Simulation summary

r2SCAN+rVV10 predicts that Y2SbS (R-3m, #166) has a real part of the dielectric constant at a wavelength of 633 nm of 3.6 and an imaginary part of the dielectric function at 633 nm of 6.4.

r²SCAN gives BaSrSi4O4N4 (P1) a shear elastic modulus of 52.6 GPa, a Young's modulus E of 134 GPa, a Poisson's ratio (μ) of 0.28, a D_calc of 4.05 g/cc, a hydrostatic bulk modulus of 92.3 GPa and a universal elastic anisotropy index of 3.4.